Simulation summary

Calculations on rhombohedral Ca2EuTaO6 (space group No. 148) with r2SCAN yield a magnetic moment per atom of 0.6 Bohr magnetons per atom. With PBEsol, we obtain for rhombohedral Ca2AcAsO6 (space group No. 146) a magnetic moment per atom of 0.0 Bohr magnetons per atom. With r2SCAN, we obtain for tetragonal Li2MgH4 (space group No. 91) a magnetic moment per atom of 0.0 Bohr magnetons per atom. With r2SCAN+rVV10, we obtain for Rb4Au3Se3Br (space group P-6m2) a magnetic moment per atom of 0.0 Bohr magnetons per atom. With r2SCAN+rVV10, we obtain for monoclinic TaSe2Cl2 (space group No. 12) a magnetic moment per atom of 0.0 Bohr magnetons per atom. Calculations on tetragonal Ba2Sb (space group No. 139) with r2SCAN yield a magnetic moment per atom of 0.0 Bohr magnetons per atom. With r2SCAN, we obtain for Rb2YCuSb2 (space group P-4m2) a magnetic moment per atom of 0.0 Bohr magnetons per atom. With r2SCAN, we obtain for cubic Cu2BeZn (space group No. 225) a magnetic moment per atom of 0.0 Bohr magnetons per atom. With r2SCAN, we obtain for LiNiPt2Sn2 (space group Cmmm) a magnetic moment per atom of 0.0 Bohr magnetons per atom. Calculations on tetragonal Mg2Pt (space group No. 140) with r2SCAN+rVV10 yield a magnetic moment per atom of 0.0 Bohr magnetons per atom. Calculations on orthorhombic NbMnAs (space group No. 62) with LDA (remark: the magnetic order is undecided) yield a magnetic moment per atom of 0.3 Bohr magnetons per atom. With PBE, we obtain for hexagonal CsCoBr3 (space group No. 194) a magnetic moment per atom of 0.6 Bohr magnetons per atom. With PBEsol, we obtain for rhombohedral La2Ru3Ga (space group No. 166) a magnetic moment per atom of 0.0 Bohr magnetons per atom. Calculations on rhombohedral ordered InSe0.5S0.5 (space group No. 160) with optB86b-vdW yield a magnetic moment per atom of 0.0 Bohr magnetons per atom. With vdW-DF3-opt2, we obtain for rhombohedral GeIrSe3 (space group No. 148) a magnetic moment per atom of 0.0 Bohr magnetons per atom. Calculations on monoclinic TiMoP4 (space group No. 8) with r2SCAN yield a magnetic moment per atom of 0.0 Bohr magnetons per atom.